First-principles data

[r²SCAN] Rb₂AgRuBr₆ (P3̄m1, no. 164): maximum local moment m_max = 0.77 μB, saturation magnetisation μ_0M_s = 0.00 T, FM stabilisation energy against the most favourable competing order = -2 meV per magnetic atom
[PBE+D3(BJ)] SnSi2GeO8 (P2): calculated bandgap = 2.90 eV
[r²SCAN+D4] Bi₂Al₅Se₈Br₅ (P3m1, no. 156): formation enthalpy = -0.93 eV per atom
[r²SCAN] SrCd₇P (I4mm, no. 107): net magnetization = 0.00 Bohr magnetons per atom